DFT results

When Mg2AlSn (space group I4/mmm) is calculated with DFT (LDA), the lowest optical phonon at the zone centre (negative if imaginary) is 136.4 cm⁻¹. We ran DFT (PBEsol) on orthorhombic Nb8Ga (space group Fmmm, orthorhombic) and found that its lowest optical phonon at the zone centre (negative if imaginary) is 85.68 cm⁻¹. When orthorhombic Mg2GeZnO4 (space group Pmm2, orthorhombic) is calculated with DFT (PBEsol), the lowest optical phonon at the zone centre (negative if imaginary) is -236.9 cm⁻¹, the mean electronic relative permittivity is 5.767 and the long-wavelength refractive index (mean over directions) is 2.401. When hexagonal K2HfH6 (space group P-62m, hexagonal) (+1.5% (0001) biaxial strain) is calculated with DFT (PBEsol), the lowest optical phonon at the zone centre (negative if imaginary) is 79.66 cm⁻¹, the mean electronic relative permittivity is 3.813, the long-wavelength refractive index (mean over directions) is 1.953 and the birefringence (extraordinary less ordinary index) is 0.181. We ran DFT (PBEsol) on hexagonal SrSn5 (space group P6/mmm, hexagonal) and found that its lowest optical phonon at the zone centre (negative if imaginary) is 38.83 cm⁻¹, its resistivity from phonons at 300 K (in the basal plane) is 24.88 μΩ cm, its resistivity from phonons at 300 K (along c) is 43.21 μΩ cm, its electron-phonon coupling constant λ is 1.037 and its electrons' mean free path at 300 K is 4.341 nm. When tetragonal Cu2AlBSe4 (space group I-4, tetragonal) is calculated with PET-OMAD-S (machine-learned potential), the lowest optical phonon at the zone centre (negative if imaginary) is 64.39 cm⁻¹, the mean lattice thermal conductivity at 300 K is 4.506 W/(m K), the lattice thermal conductivity across the c axis at 300 K is 4.376 W/(m K), the lattice thermal conductivity along the c axis at 300 K is 4.764 W/(m K) and the mean lattice thermal conductivity at 300 K with a single isotope of each element is 4.580 W/(m K). When orthorhombic CdBe3S3Se (space group Pmm2, orthorhombic) is calculated with MACE-MPA-0 (machine-learned potential), the lowest optical phonon at the zone centre (negative if imaginary) is 68.08 cm⁻¹. We ran rVV10+SOC on fluorite-type PtAl2 (-2.4% axial strain in the [111] direction) and found that its lowest optical phonon at the zone centre (negative if imaginary) is 226.5 cm⁻¹. We ran DFT (PBEsol) on tetragonal Al4Sn (space group I4/m, tetragonal) and found that its lowest optical phonon at the zone centre (negative if imaginary) is 112.5 cm⁻¹. We ran DFT (PBEsol) on trigonal Sc3In2GaN6 (space group P3m1, trigonal) (+1.12% shear deformation between [1-100] and [0001]) and found that its lowest optical phonon at the zone centre (negative if imaginary) is 55.57 cm⁻¹. When Hf3VAl2C2 (space group P3m1) is calculated with DFT (PBEsol), the lowest optical phonon at the zone centre (negative if imaginary) is 60.86 cm⁻¹. We ran DFT (r2SCAN) on tetragonal Si2C3 (space group I-4m2, tetragonal) (at 5 GPa) and found that its lowest optical phonon at the zone centre (negative if imaginary) is 234.4 cm⁻¹, its mean lattice thermal conductivity at 300 K is 93.71 W/(m K), its lattice thermal conductivity across the c axis at 300 K is 101.6 W/(m K) and its mean lattice thermal conductivity at 300 K with a single isotope of each element is 100.7 W/(m K). When rhombohedral Na2SrPbI6 (space group R3, rhombohedral) is calculated with PET-OMat-S (machine-learned potential), the lowest optical phonon at the zone centre (negative if imaginary) is 32.99 cm⁻¹. We ran DFT (r2SCAN) on orthorhombic FeB2 (space group Pnma, orthorhombic) (at 5 GPa) and found that its lowest optical phonon at the zone centre (negative if imaginary) is 254.7 cm⁻¹, its mean lattice thermal conductivity at 300 K is 57.91 W/(m K) and its mean lattice thermal conductivity at 300 K with a single isotope of each element is 60.78 W/(m K). We ran hybrid DFT (HSE06) on orthorhombic Ga4NAs3 (space group Amm2, orthorhombic) and found that its lowest optical phonon at the zone centre (negative if imaginary) is 52.86 cm⁻¹. We ran PET-OMat-S (machine-learned potential) on tetragonal LaTi2In3 (space group P4/mmm, tetragonal) and found that its lowest optical phonon at the zone centre (negative if imaginary) is 69.89 cm⁻¹. When tetragonal Ba2ZrS2Se2 (space group I4/mmm, tetragonal) is calculated with DFT (PBEsol), the lowest optical phonon at the zone centre (negative if imaginary) is 51.75 cm⁻¹, the mean lattice thermal conductivity at 300 K is 1.926 W/(m K), the lattice thermal conductivity across the c axis at 300 K is 2.301 W/(m K), the lattice thermal conductivity along the c axis at 300 K is 1.177 W/(m K) and the mean lattice thermal conductivity at 300 K with a single isotope of each element is 1.944 W/(m K). When tetragonal ZnGa2SiAs4 (space group I-42m, tetragonal) (-1% (100) biaxial strain) is calculated with hybrid DFT (HSE06), the lowest optical phonon at the zone centre (negative if imaginary) is 79.77 cm⁻¹. We ran WC on L12 NbRh3 (+3% (110) biaxial strain) and found that its lowest optical phonon at the zone centre (negative if imaginary) is 102.3 cm⁻¹. When tetragonal K3In2Br5 (space group I4/mmm, tetragonal) (+3.38% shear deformation between [110] and [001]) is calculated with PET-OMat-S (machine-learned potential), the lowest optical phonon at the zone centre (negative if imaginary) is 17.46 cm⁻¹. When YGa2AlN4 (space group Pmm2) is calculated with SevenNet-0 (machine-learned potential), the lowest optical phonon at the zone centre (negative if imaginary) is 117.2 cm⁻¹. We ran Stillinger-Weber (force field) on orthorhombic CdZn2S2Se (space group C222, orthorhombic) (remark: doubtful: it relaxed to a cell whose proportions differ from the given one's by over 8%) and found that its lowest optical phonon at the zone centre (negative if imaginary) is 54.23 cm⁻¹. We ran DFT (PBEsol) on tetragonal TiMoRh3Co3 (space group P-4m2, tetragonal) and found that its lowest optical phonon at the zone centre (negative if imaginary) is 145.5 cm⁻¹, its resistivity from phonons at 300 K (in the basal plane) is 11.65 μΩ cm, its resistivity from phonons at 300 K (along c) is 17.27 μΩ cm, its electron-phonon coupling constant λ is 0.240 and its electrons' mean free path at 300 K is 8.825 nm. We ran DFT (PBEsol) on hexagonal YCdGa (space group P63mc, hexagonal) (at 4 GPa) and found that its lowest optical phonon at the zone centre (negative if imaginary) is 102.4 cm⁻¹.